DFT results

crystal, symmetry, theory, computed minimum vertical gap between the valence and conduction bands [eV], computed SOC-corrected band gap [eV]
CaO₃, Aea2, DFT-HSE06, 4.68, 4.68